DFT results

When trigonal Zn2CaN2 (space group P-3m1, #164) is calculated with DFT-r2SCAN, the mean Bader basin volume (Ca) is 11.5 Å³, the mean Bader basin volume (Zn) is 10.8 Å³ and the mean Bader basin volume (N) is 14.1 Å³.
We ran HSE06 + SOC on CB electrons in monoclinic CdCu2SiSeS3 (space group Cm, #8) and found that its highest power factor over relaxation time (300 K) is 1.8 ×10¹⁰ W/(m K² s), its highest power factor over relaxation time (600 K) is 5.0 ×10¹⁰ W/(m K² s) and its highest power factor over relaxation time (900 K) is 13 ×10¹⁰ W/(m K² s).
When monoclinic InPt2Pd2 (space group C2/c, #15) is calculated with DFT-r2SCAN, the elastic constant (C11) is 274 GPa, the elastic constant (C12) is 149 GPa, the elastic constant (C13) is 143 GPa, the elastic constant (C22) is 279 GPa, the elastic constant (C23) is 166 GPa and the elastic constant (C33) is 276 GPa.
We ran r2SCAN+DMFT at 600 K on tetragonal NiGd2O4 (space group I4/mmm, #139) and found that its share of one kind of magnetic ion in the states at the poorer edge of the gap by DMFT is 0.00 %.
We ran DFT-r2SCAN on rhombohedral ScInB2O6 (space group R-3, #148) and found that its highest mode slope is 4.9 cm-1/GPa, its highest mode Gruneisen parameter is 0.67, its least Gruneisen parameter of modes from 50 cm-1 is -0.51 and its bulk modulus is 168 GPa.
We ran r2SCAN+U on rhombohedral SrNiS2O8 (space group R-3, #148) (at T = 600 K) and found that its lattice thermal conductivity is 1.4 W/(m K), its isotopically pure lattice thermal conductivity is 1.4 W/(m K), its lattice thermal conductivity in 100 nm grains is 1.3 W/(m K), its lattice thermal diffusivity is 0.47 mm²/s, its isochoric heat capacity is 3.07 MJ/(m³ K) and its heat capacity weighted anharmonic linewidth percent of frequency is 5.4.
We ran DFT-r2SCAN on SrCaVMoO6 (space group C2/c) and found that its density is 5.25 g/cm³, its energy above competing phases is 14 meV/atom and its cohesive energy is 5.96 eV/atom.
We ran DFT-r2SCAN on monoclinic Y6As3P2Te (space group C2/m, #12) and found that its width of hyperbolic range is 0.00 eV and its mean interband ε2 from 800 to 2500 nm is 0.67.
When GaCl (space group Cmcm) (+1.6% uniaxial strain along [001]) is calculated with r2SCAN+D3(BJ) (remark: doubtful: it relaxed to a cell whose proportions differ from the given one's by over 8%; without LO-TO splitting), the highest zone-center phonon is 322 cm⁻¹.
We ran DFT-HSE06 on hexagonal PaHI2 (space group P63/mmc, #194) and found that its calculated band gap is 0.38 eV.
When Zr3Rh2PdIn2Al (space group Amm2) is calculated with DFT-r2SCAN, the permittivity at 633 nm (ε1) is 4.9 and the permittivity at 633 nm (ε2) is 25.
When GeSe (100) with a MgF2 (100) overlayer is calculated with r2SCAN+rVV10, the work of separation is 0.21 J/m², the shortest distance across is 2.94 Å and the interface dipole is 0.04 eV.
When tetragonal Ir12RuMn3 (space group P4/mmm, #123) is calculated with DFT-r2SCAN, the states at the Fermi level is 0.80 per eV per atom.
We ran DFT-r2SCAN on tetragonal GaRhAg2 (space group P4/mmm, #123) (remark: metallic, and in good metals electrons carry most of the heat) and found that its bulk over shear modulus is 2.66, its longitudinal sound speed is 4.57 km/s, its transverse sound speed is 2.29 km/s, its mean sound speed is 2.57 km/s, its Debye temperature is 306 K and its minimum lattice thermal conductivity is 0.82 W/(m K).
When InSb2S4Cl (space group C2/m) is calculated with r2SCAN+rVV10, the elastic constant (C46) is 14.7 GPa.
When trigonal SrLi2O2 (space group P-3m1, #164) is calculated with B1WC, the calculated band gap is 5.61 eV.
We ran r2SCAN+rVV10 on monoclinic HgPb2S3 (space group C2/m, #12) and found that its nearest neighbours (Hg–S) is 2.46 Å and its nearest neighbours (Pb–S) is 2.76 Å.
When hexagonal AuYGe (space group P63mc, #186) is calculated with r2SCAN + SOC (remark: The undoped crystal's own electrons and holes change the coefficient by 10 μV/K or more up to 10²⁰ per cm³ at 300 K, up to 10²⁰ at 600 K and up to 10²⁰ at 900 K, and the second set's often at heavier doping and lower temperature too. Those values, of which some even have their sign reversed, hang on the overlap, and on giving electrons and holes the same relaxation time. r2SCAN can close a real gap. HSE06 gives these bands no gap), the undoped Seebeck coefficient (a, 300 K) is -25 μV/K, the undoped Seebeck coefficient (a, 600 K) is -10 μV/K, the undoped Seebeck coefficient (a, 900 K) is 3 μV/K, the undoped Seebeck coefficient (c, 300 K) is -44 μV/K, the undoped Seebeck coefficient (c, 600 K) is -48 μV/K and the undoped Seebeck coefficient (c, 900 K) is -38 μV/K.
When Fm-3m Al(111) on Fm-3m RbBr(100) is calculated with r2SCAN+rVV10 (remark: this method failed a lab check: work of separation), the work of separation is 0.266 J/m².
We ran r2SCAN+rVV10 on tetragonal ReTeSCl4 (space group I-4, #82) and found that its field gradient Vzz (S) is -5.95 ×10²¹ V/m², its field gradient's asymmetry (S) is 0.15, its quadrupole coupling size (S) is 9.98 MHz and its highest NQR line (S) is 5.01 MHz.
We ran HSE06 + SOC on CB electrons in monoclinic GeOSe (space group P21/c, #14) and found that its highest power factor over relaxation time (with a coefficient of at least 100 microvolt per K, 300 K) is 4.8 ×10¹⁰ W/(m K² s).
We ran r2SCAN+rVV10 on Ba2USe2S2 (space group I4/mmm) and found that its mean Bader charge (Ba) is 1.52 e, its mean Bader charge (U) is 2.00 e, its mean Bader charge (Se) is -1.29 e and its mean Bader charge (S) is -1.23 e.
When Ge7Te38Se55 glass (at.%) is calculated with r2SCAN+rVV10 (remark: a learned potential made the glass), the mean Born charge (Ge) is 2.53 e, the mean Born charge (Se) is -0.78 e and the mean Born charge (Te) is 0.66 e.
When monoclinic AgSbSe2 (space group C2/c, #15) is calculated with DFT-r2SCAN, the elastic constant (C44) is 8.8 GPa, the elastic constant (C55) is 16.0 GPa, the elastic constant (C66) is 14.5 GPa, the elastic constant (C15) is -0.7 GPa, the elastic constant (C25) is 3.0 GPa and the elastic constant (C35) is -8.2 GPa.
When monoclinic TiLaCsS4 (space group P21/m, #11) is calculated with r2SCAN+rVV10, the electrons per atom (filled shells, Cs 5p) is 6.0, the band centre from the valence band top (filled shells, Cs 5p) is -7.18 eV, the electrons per atom (filled shells, La 5d) is 1.7, the electrons per atom (filled shells, La 4f) is 0.2, the band centre from the valence band top (filled shells, La 4f) is -1.13 eV and the electrons per atom (filled shells, Ti 3d) is 2.7.
When monoclinic IrCu2Sr2O5 (space group C2/m, #12) is calculated with DFT-r2SCAN (remark: the magnetic order is undecided), the largest atomic moment is 1.03 μB, the magnetisation is 0.00 T, the size of the spin polarisation at Fermi level is 0.00 % and the lead of parallel spins over the best other order is -1 meV per magnetic atom.
We ran r2SCAN+rVV10 on Bi2Ti4O11 (201) with a cubic CdSe (110) overlayer and found that its work of separation is 0.230 J/m², its shortest distance across is 1.79 Å and its interface dipole is -0.387 eV.
When tetragonal InCd2LiS4 (space group I-42m, #121) is calculated with DFT-HSE06, the calculated least direct gap is 2.71 eV and the calculated band gap with spin-orbit coupling is 2.69 eV.
We ran r2SCAN+rVV10 with HSE06 band edges on MoP (10-11) on a CdZnTe2 (100) [zincblende (110)] substrate (remark: this method failed a lab check: a barrier's change between two metals on one substrate) and found that its electron barrier is 1.29 eV and its hole barrier is 0.24 eV.
We ran DFT-r2SCAN on SrCu2Si (space group Pmmn) and found that its shear modulus is 32.6 GPa, its Young's modulus is 83.9 GPa, its Poisson ratio is 0.29, its density is 5.18 g/cm³, its hydrostatic bulk modulus is 64.2 GPa and its universal anisotropy index is 0.75.
When 3C-SiC with an a-Sc0.9Si0.1O1.55 overlayer is calculated with r2SCAN with hybrid band edges (remark: a learned potential made the glass; this method failed its lab check), the electron barrier is 2.749 eV.
We ran r2SCAN with hybrid band edges on 4H-SiC with an a-Sc0.9Ba0.1O1.45 overlayer (remark: a learned potential made the glass; this method failed a lab check: barrier for electrons) and found that its electron barrier is 0.836 eV.